Task: estimate the DFT-r2SCAN result for hexagonal MnPtGa (space group P63/mmc).
Answer: spectral width of the indefinite-permittivity range 0.00 eV and average imaginary part of the interband relative permittivity (800–2500 nm) 17

Q: What does DFT-r2SCAN give for KSn(SO4)F (space group P-1)?
A: The mean on-site force constant Φii of K is 41 N/m, the mean on-site force constant Φii of Sn is 147 N/m, the mean on-site force constant Φii of S is 1202 N/m, the mean on-site force constant Φii of O is 337 N/m and the mean on-site force constant Φii of F is 84 N/m.

Q: What does r2SCAN+rVV10 with HSE06 band edges give for a vanadium substitutional on Mg in Ag2 Mg1 Si1 Te4 (space group I4̄2m, No. 121) (at the defect's most favorable μ limit) (remark: further charges may be stable)?
A: The E_form (EF at midgap) is 1.13 eV.

Q: What does DFT-r2SCAN give for SmRuGe (space group P4/nmm)?
A: The elastic shear modulus is 49.5 GPa, the E-modulus is 127 GPa, the Poisson ratio is 0.28, the crystal density is 8.71 g/cm^3, the B is 95.1 GPa and the elastic anisotropy index Aᵁ is 0.96.

Task: estimate the DFT-r2SCAN result for Cd1 Mg1 Te2 (space group Pmn2₁, No. 31).
Answer: temperature derivative of the energy gap at 300 K -0.63 meV/K, band gap ZPR -75 meV, band-gap renormalisation ΔEg at T = 300 K -225 meV, Eg(300 K) − Eg(0 K) -150 meV and mean optical dielectric constant 6.00

Q: What does DFT-r2SCAN give for Nb4AlC3 (space group P63/mmc)?
A: The electrical resistivity due to phonon scattering at 300 K in the direction of highest conductivity, calculated with r²SCAN is 34.02 μΩ-cm.

Q: What does r2SCAN+rVV10 give for the (11-1) surface of C4H8CuN4O8 (space group C2/c) (ending in O (out of HO3) over N, H, O, HO2 (out of HO3) and H)?
A: The filled surface-state position with respect to the VB maximum is 0.12 eV and the mean in-plane tensile surface stress is 0.0 N/m.

Q: What does DFT-r2SCAN give for Ba1 Bi1 K1 O4 (space group P4/nmm, No. 129)?
A: The E_f is -1.82 eV per atom.

Task: estimate the DFT-r2SCAN result for LaTaON2 (space group P1).
Answer: cohesive energy including spin-orbit coupling 7.00 eV per atom

Task: estimate the DFT-r2SCAN result for CeCrPO (space group P4/nmm).
Answer: net spin moment 0.00 μB per atom

Q: What does DFT-r2SCAN give for Al2 Ba1 Ge2 (space group I4/mmm, No. 139)?
A: The C11 is 95.9 GPa, the C12 is 36.0 GPa, the C13 is 38.2 GPa, the C33 is 57.6 GPa, the C44 is 22.4 GPa and the C66 is 33.3 GPa.

Task: estimate the DFT-r2SCAN result for Cu1 Hf1 La1 (space group P4/nmm, No. 129).
Answer: interstitial electron count per f.u. 0.07